- (110)-oriented VCo₂Ga₃ surface in P4/mmm, No. 123, 5.9 Å thick: DFT (r2SCAN) (remark: doubtful) DOS within ~0.2 eV of E_F 0.473 states/eV per atom, spin polarisation in the vicinity of the Fermi level 7.46 %, largest on-site spin moment 1.961 μB
- Hf₃Zr₃CoSb₂ in P6̄2m, No. 189: rSCAN DOS within ~0.2 eV of E_F 0.715 states/eV per atom
- Sr2AgGa in Amm2: HISS DOS within ~0.2 eV of E_F 0.648 states/eV per atom, ⟨v_F⟩ 5.020 10⁵ m/s
- ZrTi₄Ir in C2/m, No. 12, biaxially strained by +2.25% in the (001) plane, cell otherwise fixed: DFT (LDA) DOS within ~0.2 eV of E_F 1.178 states/eV per atom
- (100)-oriented NbWMo₄ surface in Cmm2, No. 35, 9.5 Å thick: rev-vdW-DF2 DOS within ~0.2 eV of E_F 0.832 states/eV per atom
- HfTiAu₂ in P4mm, No. 99, at 5 GPa: DFT-PBEsol DOS within ~0.2 eV of E_F 0.499 states/eV per atom, ⟨v_F⟩ 4.470 10⁵ m/s
- WRe₄Al in F4̄3m, No. 216: DFT-PBEsol DOS within ~0.2 eV of E_F 0.866 states/eV per atom, modulus of rigidity (Hill average) 58.81 GPa, VRH-averaged elastic modulus E 165.4 GPa, C11 368.2 GPa, C12 258.8 GPa, C44 61.73 GPa
- FePt₂Zn in P4/mmm, No. 123, (001)-plane biaxial strain: +2.4%: DFT-PBEsol DOS within ~0.2 eV of E_F 0.467 states/eV per atom, ⟨v_F⟩ 5.342 10⁵ m/s, spin polarisation in the vicinity of the Fermi level -46.91 %, largest on-site spin moment 3.003 μB, orbital moment m_orb of the most strongly magnetic element 0.058 μB, strain energy per atom 12.29 meV/atom
- TiWMoSi₆ in Fmm2, No. 42: hybrid DFT (HSE06) DOS within ~0.2 eV of E_F 0.246 states/eV per atom
- (110)-oriented RuPdGa₂ surface in Fm3̄m, No. 225, 8.5 Å thick: DFT (LDA) DOS within ~0.2 eV of E_F 0.508 states/eV per atom
- (110)-oriented Y₂CuO₄ surface in Cmce, No. 64, 7.4 Å thick: DFT-PBEsol DOS within ~0.2 eV of E_F 0.237 states/eV per atom
- TiV2C in Cmcm: DFT-PBEsol DOS within ~0.2 eV of E_F 0.731 states/eV per atom, modulus of rigidity (Hill average) 123.4 GPa, VRH-averaged elastic modulus E 314.1 GPa, Poisson's ratio (Voigt–Reuss–Hill average) 0.273, isotropic aggregate V_P 8.114 km/s, shear sound speed (polycrystalline) 4.537 km/s
- W₃VC₂N₂ in R3̄m, No. 166: DFT (LDA) DOS within ~0.2 eV of E_F 0.615 states/eV per atom
- Pt2AuZn3 in P4/mmm, at 3 GPa: OFR2 DOS within ~0.2 eV of E_F 0.258 states/eV per atom
- PtZnIn, (110)-cut slab, around 11 angstroms thick, outermost indium swapped out for gallium: DFT-PBEsol (remark: doubtful) DOS within ~0.2 eV of E_F 0.460 states/eV per atom
- V₄AuAlC₂ in P6̄m2, No. 187: AM05 DOS within ~0.2 eV of E_F 0.494 states/eV per atom
- MgSc₃Pt₂ in P4/mmm, No. 123, lattice parameters set to MgSc₃Ni₂ values: DFT (r2SCAN) DOS within ~0.2 eV of E_F 0.729 states/eV per atom
- (101̄0)-oriented W₂Co₃Ni₃ surface in R32, No. 155, 9.7 Å thick: DFT-PBEsol DOS within ~0.2 eV of E_F 1.024 states/eV per atom
- Cu₂Ga₃ in P3̄m1, No. 164, uniaxially strained by +2.25% along [0001]: DFT (r2SCAN) DOS within ~0.2 eV of E_F 0.339 states/eV per atom, strain energy per atom 3.148 meV/atom, uniaxial tensile stress (negative in compression) 2.469 GPa
- ScZr4In5 in P4/mmm: hybrid DFT (HSE06) DOS within ~0.2 eV of E_F 0.537 states/eV per atom
- HgSnBiAs in I2₁2₁2₁, No. 24: AM05 DOS within ~0.2 eV of E_F 0.151 states/eV per atom
- Y₂Ir₂Cu in Immm, No. 71, uniaxially strained by -3% along [010]: DFT-PBEsol DOS within ~0.2 eV of E_F 0.682 states/eV per atom, strain energy per atom 7.952 meV/atom, uniaxial tensile stress (negative in compression) -4.418 GPa
- ScRhPt2 in P4/mmm, -1% uniaxial strain along [100]: OFR2 DOS within ~0.2 eV of E_F 0.820 states/eV per atom, ⟨v_F⟩ 4.337 10⁵ m/s, strain energy per atom 1.127 meV/atom, uniaxial tensile stress (negative in compression) -2.171 GPa
- ScHfRuNi in F4̄3m, No. 216: DFT (r2SCAN) DOS within ~0.2 eV of E_F 0.654 states/eV per atom, ⟨v_F⟩ 4.630 10⁵ m/s, direction-averaged ω_p 5.204 eV, direction-averaged ρλ 9.509 10⁻¹⁶ Ω m²
- Ca₂Mg₂Cu, (112̄0)-cut slab, around 8 Å in thickness, indices relative to the ordered structure's axes, outermost Ca exchanged for Li: DFT (r2SCAN) (remark: doubtful) DOS within ~0.2 eV of E_F 0.443 states/eV per atom
- MnCo in Pmma, No. 51, (001)-plane biaxial strain: -0.5%: hybrid DFT (HSE06) DOS within ~0.2 eV of E_F 0.428 states/eV per atom, ⟨v_F⟩ 5.782 10⁵ m/s, strain energy per atom 1.009 meV/atom, mean biaxial stress (tension positive) -3.497 GPa
- PtPdNiGa in Pmmm, No. 47: PBEsol+SOC DOS within ~0.2 eV of E_F 0.944 states/eV per atom, largest on-site spin moment 0.308 μB, largest single-atom μ_orb (magnitude) 0.019 μB
- RhZnCu₄ in F4̄3m, No. 216, lattice parameters set to RhAuCu₄ values: LAK DOS within ~0.2 eV of E_F 0.487 states/eV per atom
- TaNb₆Ag in Pm3̄, No. 200: r2SCAN+SOC (remark: doubtful: the average over energy may be far from the value at the Fermi level itself, and can even change the other way) DOS within ~0.2 eV of E_F 1.312 states/eV per atom
- La₂YGe in P4/mmm, No. 123: DFT (LDA) DOS within ~0.2 eV of E_F 1.253 states/eV per atom, ⟨v_F⟩ 3.243 10⁵ m/s
- Co5Mn2 in C2/m, on the lattice of Co5Pd2: BEEF-vdW DOS within ~0.2 eV of E_F 1.409 states/eV per atom, spin polarisation in the vicinity of the Fermi level -36.29 %, largest on-site spin moment 3.092 μB
- CoIrGe2 in P21: DFT (r2SCAN) DOS within ~0.2 eV of E_F 0.340 states/eV per atom